Simulation summary

Compound	Symmetry	System	Functional	Remark	Result
Mg2ZnMnO4	I-42m, tetragonal	-	r2SCAN+U	-	mean atoms-in-molecules (AIM) basin volume for Mg 5.1 Å³; mean atoms-in-molecules (AIM) basin volume for Zn 10.9 Å³; mean atoms-in-molecules (AIM) basin volume for Mn 12.1 Å³; mean atoms-in-molecules (AIM) basin volume for O 16.1 Å³
ordered HgSe0.25S0.75	Pmn2_1, orthorhombic	-	r2SCAN+rVV10	-	stiffness matrix element C44 10.8 GPa; stiffness matrix element C55 9.9 GPa; stiffness matrix element C66 11.6 GPa
LiTi3O6 (10-2)	C2/m, monoclinic	-	r²SCAN	-	surface energy per unit area 0.83 J/m^2
La2YO3	P-3m1, trigonal	-	r²SCAN	-	ħω_p,a 4.6 eV; c-axis plasma frequency 4.9 eV
Sb4Se3	R-3m, rhombohedral	-	HSE06 with spin–orbit coupling	-	undoped electrical conductivity over relaxation time at 300 K 2.0 ×10¹⁸ per Ω m s; undoped electrical conductivity over relaxation time at 600 K 7.2 ×10¹⁸ per Ω m s; undoped electrical conductivity over relaxation time at 900 K 14 ×10¹⁸ per Ω m s
NbNi2B2 (114)	I4/mmm, tetragonal	-	r²SCAN	-	surface energy per unit area 2.98 J/m^2
Sc3SbIn2F14	Imm2, orthorhombic	-	GLLB-SC	-	calculated smallest valence-to-conduction band gap at the same k-point 6.448 eV
SeS2	C2, monoclinic	-	r2SCAN and r2SCAN+rVV10	-	highest polar LO phonon frequency 438 1/cm
InGaSe2	P3m1	at 1 GPa	PBEsol+D3(BJ)	-	calculated energy gap 0.43 eV
Mn2Ni5Ge	P4/mmm, tetragonal	-	r²SCAN	-	median-to-maximum ratio of the plasma frequencies along the three principal axes 0.87; solar absorptance of a flat surface 38 %; T_vis (daylight, 10 nm thick film) 23 %; −ε1/ε2 at 633 nm 0.09; optical reflectivity at a wavelength of 633 nm 57 %; difference in reflectivity between polarization directions at a wavelength of 633 nm 3 points
P63/mmc ZrNi3(10-10) on P63/m Si3N4(10-10)	-	-	r2SCAN+rVV10 with HSE06 band edges	this method failed a lab check: a barrier's change between two metals on one substrate	n-type barrier height 3.60 eV; p-type barrier height 2.19 eV
BeSiAsP	Cc	-	r²SCAN	-	average LO phonon energy 60 meV